First-principles data

Formula & Symmetry & Theory & Result \\
\hline
TlMgF3 fluoroperovskite & - & DFT (PBEsol) & unit-cell volume (5 atoms) 67.75 Å³ \\
Cs2MnC2O6 & R-3m & r²SCAN+U & unit-cell volume (hexagonal axes, 33 atoms) 521.7 Å³; volume per atom 15.81 Å³ \\
BeB6C & C2/m & DFT (r2SCAN) & unit-cell volume (Z = 4) 225.3 Å³; volume per atom 7.040 Å³ \\
Ca2MgAg & Fm-3m & DFT (r2SCAN) & unit-cell volume (16 atoms) 446.2 Å³ \\